We ran DFT (PBEsol) on Ta8VCrC8 [P4/m] (remark: another spin order may be lower) and found that its total magnetic moment per formula unit is 1.16 μB. We ran DFT (r2SCAN) on ThSiO4 [Ia-3d] and found that its net moment is 0.00 μB/formula unit.